First-principles data

[PBEsol] Al2In2N3P [Cm]: lowest zone-center optical phonon frequency (negative if imaginary) = 84.54 cm⁻¹
[r²SCAN] Pt3RhSc4 [P4/mmm]: Re εr at 633 nm wavelength = -7.5, imaginary part of the dielectric function at 633 nm = 7.4